Simulation summary

* Ca3Pt2In3 [P-62m]: DFT (r2SCAN) mean Bader charge (Ca) 1.37 e, mean Bader charge (Pt) -1.60 e, mean Bader charge (In) -0.31 e
* Sc2Ir5SiB2 [P4/mbm], electrons: HSE06+SOC Seebeck coefficient at 900 K (doping 1e+18 per cm³) -44 μV/K, Seebeck coefficient at 900 K (doping 1e+19 per cm³) -44 μV/K, Seebeck coefficient at 900 K (doping 1e+20 per cm³) -43 μV/K, Seebeck coefficient at 900 K (doping 1e+21 per cm³) -37 μV/K
* Cd2SnSiP4 [I-4]: r²SCAN+rVV10 shear modulus 36 GPa, Young's modulus 92 GPa
* cubic HfO2(111) covered by cubic LaP(100): r²SCAN+rVV10 with HSE06 band edges valence offset (film less substrate) 3.44 eV, conduction offset (film less substrate) -1.91 eV
* Tb3CuSnSe7 [P6_3]: r²SCAN shifted to the HSE06 gap (remark: 4f levels left out) calculated onset above band gap 0.26 eV, onset of direct absorption at 10 per μm 2.73 eV, direct absorption at 589 nm 0.20 per μm, efficiency of an ideal solar cell 0.5 μm thick by direct absorption 16.5 %
* Cu6GaAl [Pmm2]: DFT (r2SCAN) bulk modulus 151 GPa
* La2Rh2GeSi [P4mm]: DFT (r2SCAN) bulk modulus 59 GPa
* Ca3MgFe2(CO3)6 [P-1], T = 300 K: r²SCAN+U median free path (heat carriers) 14 nm, median speed (heat carriers) 3.1 km/s, median lifetime (heat carriers) 4.5 ps